Li4FeIrO6 [C2] by r2SCAN+U → separation of the two highest valence bands in the VBM spin channel 0.34 eV
Bi3SnO7 [C2221] by r2SCAN meta-GGA → separation of the two highest valence bands in the VBM spin channel 0.00 eV
HgCrSbCl6 [P312, #149] by r2SCAN+U+rVV10 → separation of the two highest valence bands in the VBM spin channel 0.07 eV
Li3PuO4 [I4/mmm, #139] by r2SCAN meta-GGA → separation of the two highest valence bands in the VBM spin channel 0.22 eV
FeScF6 [Fm-3m, #225] by r2SCAN+U → separation of the two highest valence bands in the VBM spin channel 0.00 eV